Calculated properties

Task: estimate the DFT (PBEsol) result for RbCsS in P4/nmm.
Answer: cell volume (6 atoms) 227.7 Å³ and volume per atom 37.94 Å³